{"formula": "KLi2YCl6", "sg": "R3", "xc": "r²SCAN+rVV10", "electron density of states mass [m_e]": 20, "effective density of conduction states at 300 K [per cm³]": 2.3e+21, "distance to the next conduction band [eV]": 0.01, "hole mass [m_e]": 6.7, "hole density of states mass [m_e]": 19, "effective density of valence states at 300 K [per cm³]": 2.1e+21}
{"formula": "tetragonal Ag2CuPSe4", "sg": "I-4", "xc": "r²SCAN", "electron density of states mass [m_e]": 0.11, "effective density of conduction states at 300 K [per cm³]": 8.8e+17, "distance to the next conduction band [eV]": 1.24, "hole mass [m_e]": 0.85, "hole density of states mass [m_e]": 4.0, "effective density of valence states at 300 K [per cm³]": 2e+20}
{"formula": "trigonal BaAlIO6", "sg": "P312", "xc": "r²SCAN", "electron density of states mass [m_e]": 0.66, "effective density of conduction states at 300 K [per cm³]": 1.3e+19, "distance to the next conduction band [eV]": 3.49, "hole mass [m_e]": 5.5, "hole density of states mass [m_e]": 15, "effective density of valence states at 300 K [per cm³]": 1.5e+21}
{"formula": "tetragonal Tb2Ge2O7", "xc": "r²SCAN", "electron density of states mass [m_e]": 0.45, "effective density of conduction states at 300 K [per cm³]": 7.6e+18, "distance to the next conduction band [eV]": 1.08, "hole mass [m_e]": 11, "hole density of states mass [m_e]": 18, "effective density of valence states at 300 K [per cm³]": 1.9e+21}
{"formula": "cubic MgTiRhAl", "sg": "F-43m", "xc": "r²SCAN", "electron density of states mass [m_e]": 3.0, "effective density of conduction states at 300 K [per cm³]": 1.3e+20, "distance to the next conduction band [eV]": 0.25, "hole mass [m_e]": 1.3, "hole density of states mass [m_e]": 7.2, "effective density of valence states at 300 K [per cm³]": 4.9e+20}
{"formula": "hexagonal Sr3TcH7", "sg": "P6_3/mmc", "xc": "r²SCAN", "electron density of states mass [m_e]": 2.0, "effective density of conduction states at 300 K [per cm³]": 7.1e+19, "distance to the next conduction band [eV]": 0.41, "hole mass [m_e]": 4.3, "hole density of states mass [m_e]": 7.4, "effective density of valence states at 300 K [per cm³]": 5.1e+20}
{"formula": "monoclinic LiY3Si2O8F2", "sg": "C2/c", "xc": "r²SCAN", "electron density of states mass [m_e]": 0.96, "effective density of conduction states at 300 K [per cm³]": 2.4e+19, "distance to the next conduction band [eV]": 0.17, "hole mass [m_e]": 5.9, "hole density of states mass [m_e]": 6.5, "effective density of valence states at 300 K [per cm³]": 4.2e+20}
{"formula": "Rb2Mg3GeP4", "sg": "C222", "xc": "r²SCAN+rVV10", "electron density of states mass [m_e]": 1.2, "effective density of conduction states at 300 K [per cm³]": 3.3e+19, "distance to the next conduction band [eV]": 1.60, "hole mass [m_e]": 0.96, "hole density of states mass [m_e]": 1.5, "effective density of valence states at 300 K [per cm³]": 4.8e+19}
{"formula": "orthorhombic LiAgSe", "sg": "Pmn2_1", "xc": "r²SCAN", "electron density of states mass [m_e]": 0.24, "effective density of conduction states at 300 K [per cm³]": 2.9e+18, "distance to the next conduction band [eV]": 1.18, "hole mass [m_e]": 0.36, "hole density of states mass [m_e]": 0.56, "effective density of valence states at 300 K [per cm³]": 1e+19}
{"formula": "monoclinic TiOCl3", "sg": "P2_1", "xc": "r²SCAN+rVV10", "electron density of states mass [m_e]": 4.8, "effective density of conduction states at 300 K [per cm³]": 2.7e+20, "distance to the next conduction band [eV]": 0.00, "hole mass [m_e]": 19, "hole density of states mass [m_e]": 18, "effective density of valence states at 300 K [per cm³]": 1.9e+21}
{"formula": "trigonal Y2Sc4S9", "sg": "P-3c1", "xc": "r²SCAN", "electron density of states mass [m_e]": 4.6, "effective density of conduction states at 300 K [per cm³]": 2.4e+20, "distance to the next conduction band [eV]": 0.00, "hole mass [m_e]": 0.88, "hole density of states mass [m_e]": 0.86, "effective density of valence states at 300 K [per cm³]": 2e+19}
{"formula": "tetragonal Na2HgSnSe4", "sg": "I-4", "xc": "r²SCAN+rVV10", "electron density of states mass [m_e]": 0.24, "effective density of conduction states at 300 K [per cm³]": 2.9e+18, "distance to the next conduction band [eV]": 1.67, "hole mass [m_e]": 0.79, "hole density of states mass [m_e]": 0.80, "effective density of valence states at 300 K [per cm³]": 1.8e+19}